Simulation summary

monoclinic NbTaSe₄S₂ [#6] | r2SCAN+rVV10 | cell volume V 162.5 Å³ | number of formula units Z 1
monoclinic SnCu₂Pd₂ [#12] | DFT-PBEsol | cell volume V (10 atoms) 145.0 Å³
BaAg3Ga [I4mm] | DFT-PBEsol | cell volume V (10 atoms) 231.5 Å³
monoclinic Cr₄K₂O₁₃ [#7] | DFT-r2SCAN | cell volume V (38 atoms) 602.3 Å³ | volume per atom 15.85 Å³
Co4PtCu [Pmm2] | SevenNet-0 (machine-learned potential) | cell volume V 70.98 Å³ | number of formula units Z 1
Zn2ScTe4 [P-3m1] | r2SCAN+rVV10 | cell volume V 205.8 Å³ | number of formula units Z 1
tetragonal GaBiAg₂Se₄ [#82] | MACE-MPA-0 (machine-learned potential) | cell volume V 469.3 Å³ | number of atoms in the cell 16
orthorhombic YTlO₂Cl₂ [#59] | DFT-r2SCAN | cell volume V (12 atoms) 242.3 Å³
CsRbNaAlH6 [F-43m] | PET-MAD-S 1.6 (machine-learned potential) | cell volume V (Z = 4) 604.3 Å³
Co4AlB [I422] | MACE-MPA-0 (machine-learned potential) | cell volume V 124.2 Å³ | number of atoms in the cell 12 | volume per atom 10.35 Å³
Hf2N2S [P63/mmc] | PET-MAD-S 1.6 (machine-learned potential) | cell volume V 141.9 Å³ | number of atoms in the cell 10
hexagonal Ni₅Zn [#189] | DFT-PBEsol | cell volume V (Z = 1) 64.46 Å³